Within r²SCAN+rVV10, monoclinic Tb6Br7 (space group C2/m) is found to have a total moment (4f moments not included) of 0.00 μB per formula unit.
Within DFT (r2SCAN), NdScGe (space group I4/mmm) is found to have a total moment (4f moments not included) of 1 μB per formula unit, a non-4f contribution to the magnetisation of 0.16 T and a spin polarization P at EF (%, excl. 4f moments) of 48.